{"compound": "K2Na4Be2O5", "space_group": "P42/mnm, tetragonal", "method": "r2SCAN meta-GGA", "lattice vibrational entropy at 50 K [J/(mol K)]": 17, "lattice vibrational entropy at 100 K [J/(mol K)]": 72, "lattice vibrational entropy at 200 K [J/(mol K)]": 190, "lattice vibrational entropy at 298 K [J/(mol K)]": 283, "lattice vibrational entropy at 600 K [J/(mol K)]": 478, "lattice vibrational entropy at 1000 K [J/(mol K)]": 636}
{"compound": "Ba4HfAs4", "space_group": "P42/nmc", "method": "r²SCAN+rVV10", "lattice vibrational entropy at 50 K [J/(mol K)]": 77.4, "lattice vibrational entropy at 100 K [J/(mol K)]": 183.6, "lattice vibrational entropy at 200 K [J/(mol K)]": 322.2, "lattice vibrational entropy at 298 K [J/(mol K)]": 407.7, "lattice vibrational entropy at 600 K [J/(mol K)]": 562.5, "lattice vibrational entropy at 1000 K [J/(mol K)]": 676.8}
{"compound": "Ba8SrSb6", "space_group": "R-3", "method": "r²SCAN+rVV10", "lattice vibrational entropy at 50 K [J/(mol K)]": 172, "lattice vibrational entropy at 100 K [J/(mol K)]": 376, "lattice vibrational entropy at 200 K [J/(mol K)]": 620, "lattice vibrational entropy at 298 K [J/(mol K)]": 766, "lattice vibrational entropy at 600 K [J/(mol K)]": 1026, "lattice vibrational entropy at 1000 K [J/(mol K)]": 1216}
{"compound": "Ag2MgGeO4", "space_group": "I-4, tetragonal", "method": "r2SCAN meta-GGA", "lattice vibrational entropy at 50 K [J/(mol K)]": 38.4, "lattice vibrational entropy at 100 K [J/(mol K)]": 84.8, "lattice vibrational entropy at 200 K [J/(mol K)]": 159.2, "lattice vibrational entropy at 298 K [J/(mol K)]": 217.6, "lattice vibrational entropy at 600 K [J/(mol K)]": 338.4, "lattice vibrational entropy at 1000 K [J/(mol K)]": 436.0}
{"compound": "BiSb3Te6", "space_group": "R-3m, rhombohedral", "method": "r²SCAN+rVV10", "lattice vibrational entropy at 50 K [J/(mol K)]": 105, "lattice vibrational entropy at 100 K [J/(mol K)]": 236, "lattice vibrational entropy at 200 K [J/(mol K)]": 397, "lattice vibrational entropy at 298 K [J/(mol K)]": 494, "lattice vibrational entropy at 600 K [J/(mol K)]": 667, "lattice vibrational entropy at 1000 K [J/(mol K)]": 794}
{"compound": "ScGeMoO6", "space_group": "P42nm, tetragonal", "method": "r²SCAN+U", "lattice vibrational entropy at 50 K [J/(mol K)]": 4.5, "lattice vibrational entropy at 100 K [J/(mol K)]": 25.2, "lattice vibrational entropy at 200 K [J/(mol K)]": 84.6, "lattice vibrational entropy at 298 K [J/(mol K)]": 142.2, "lattice vibrational entropy at 600 K [J/(mol K)]": 273.6, "lattice vibrational entropy at 1000 K [J/(mol K)]": 382.5}
{"compound": "Ca3Al2As4", "space_group": "Pnnm, orthorhombic", "method": "r2SCAN meta-GGA", "lattice vibrational entropy at 50 K [J/(mol K)]": 24.3, "lattice vibrational entropy at 100 K [J/(mol K)]": 88.2, "lattice vibrational entropy at 200 K [J/(mol K)]": 201.6, "lattice vibrational entropy at 298 K [J/(mol K)]": 281.7, "lattice vibrational entropy at 600 K [J/(mol K)]": 432.0, "lattice vibrational entropy at 1000 K [J/(mol K)]": 545.4}
{"compound": "LaRh3B", "space_group": "Pm-3m, cubic", "method": "r2SCAN meta-GGA", "lattice vibrational entropy at 50 K [J/(mol K)]": 17.0, "lattice vibrational entropy at 100 K [J/(mol K)]": 57.5, "lattice vibrational entropy at 200 K [J/(mol K)]": 120.0, "lattice vibrational entropy at 298 K [J/(mol K)]": 162.5, "lattice vibrational entropy at 600 K [J/(mol K)]": 244.5, "lattice vibrational entropy at 1000 K [J/(mol K)]": 307.0}
{"compound": "BaAg2Ta2O7", "space_group": "I4/mmm, tetragonal", "method": "r2SCAN meta-GGA", "lattice vibrational entropy at 50 K [J/(mol K)]": 47, "lattice vibrational entropy at 100 K [J/(mol K)]": 114, "lattice vibrational entropy at 200 K [J/(mol K)]": 233, "lattice vibrational entropy at 298 K [J/(mol K)]": 325, "lattice vibrational entropy at 600 K [J/(mol K)]": 512, "lattice vibrational entropy at 1000 K [J/(mol K)]": 660}
{"compound": "Sr2Rh5B4", "space_group": "Fmmm", "method": "r2SCAN meta-GGA", "lattice vibrational entropy at 50 K [J/(mol K)]": 20, "lattice vibrational entropy at 100 K [J/(mol K)]": 78, "lattice vibrational entropy at 200 K [J/(mol K)]": 189, "lattice vibrational entropy at 298 K [J/(mol K)]": 276, "lattice vibrational entropy at 600 K [J/(mol K)]": 450, "lattice vibrational entropy at 1000 K [J/(mol K)]": 586}
{"compound": "Dy2O2S (dysprosium oxysulfide)", "space_group": "P-3m1, trigonal", "method": "r2SCAN meta-GGA", "lattice vibrational entropy at 50 K [J/(mol K)]": 9.0, "lattice vibrational entropy at 100 K [J/(mol K)]": 33.0, "lattice vibrational entropy at 200 K [J/(mol K)]": 82.0, "lattice vibrational entropy at 298 K [J/(mol K)]": 121.5, "lattice vibrational entropy at 600 K [J/(mol K)]": 200.5, "lattice vibrational entropy at 1000 K [J/(mol K)]": 262.5}
{"compound": "AgCoO2 (silver cobalt oxide)", "space_group": "P63/mmc, hexagonal", "method": "r²SCAN+U", "lattice vibrational entropy at 50 K [J/(mol K)]": 4.8, "lattice vibrational entropy at 100 K [J/(mol K)]": 18.0, "lattice vibrational entropy at 200 K [J/(mol K)]": 46.0, "lattice vibrational entropy at 298 K [J/(mol K)]": 71.6, "lattice vibrational entropy at 600 K [J/(mol K)]": 130.0, "lattice vibrational entropy at 1000 K [J/(mol K)]": 178.4}
{"compound": "ordered BeTe0.6Se0.4", "space_group": "I-4m2, tetragonal", "method": "r2SCAN meta-GGA", "lattice vibrational entropy at 50 K [J/(mol K)]": 5.0, "lattice vibrational entropy at 100 K [J/(mol K)]": 15.8, "lattice vibrational entropy at 200 K [J/(mol K)]": 34.6, "lattice vibrational entropy at 298 K [J/(mol K)]": 49.6, "lattice vibrational entropy at 600 K [J/(mol K)]": 80.8, "lattice vibrational entropy at 1000 K [J/(mol K)]": 105.4}
{"compound": "MgVF4", "space_group": "Cmmm, orthorhombic", "method": "r²SCAN+U", "lattice vibrational entropy at 50 K [J/(mol K)]": 5.4, "lattice vibrational entropy at 100 K [J/(mol K)]": 26.4, "lattice vibrational entropy at 200 K [J/(mol K)]": 78.6, "lattice vibrational entropy at 298 K [J/(mol K)]": 123.0, "lattice vibrational entropy at 600 K [J/(mol K)]": 217.2, "lattice vibrational entropy at 1000 K [J/(mol K)]": 291.0}
{"compound": "Ca(OH)2 (slaked lime)", "space_group": "P21/c, monoclinic", "method": "r2SCAN meta-GGA", "lattice vibrational entropy at 50 K [J/(mol K)]": 3.0, "lattice vibrational entropy at 100 K [J/(mol K)]": 15.5, "lattice vibrational entropy at 200 K [J/(mol K)]": 47.5, "lattice vibrational entropy at 298 K [J/(mol K)]": 75.0, "lattice vibrational entropy at 600 K [J/(mol K)]": 137.0, "lattice vibrational entropy at 1000 K [J/(mol K)]": 189.0, "observed": "Ca(OH)2 (portlandite, P-3m1): standard entropy = 83.4 J/(mol K) (298.15 K)"}
{"compound": "CaInF5", "space_group": "C2/c, monoclinic", "method": "r2SCAN meta-GGA", "lattice vibrational entropy at 50 K [J/(mol K)]": 21.0, "lattice vibrational entropy at 100 K [J/(mol K)]": 63.7, "lattice vibrational entropy at 200 K [J/(mol K)]": 140.0, "lattice vibrational entropy at 298 K [J/(mol K)]": 196.7, "lattice vibrational entropy at 600 K [J/(mol K)]": 309.4, "lattice vibrational entropy at 1000 K [J/(mol K)]": 396.2}